Simulation summary

rhombohedral nickel lead hydride NiPbH6 (R-3m, no. 166) by DFT (PBEsol) → unit cell volume (hexagonal axes, 24 atoms) 208.6 Å³
KNaV2N4 (P21/m) by r2SCAN+rVV10 → unit cell volume 213.8 Å³, number of formula units Z 2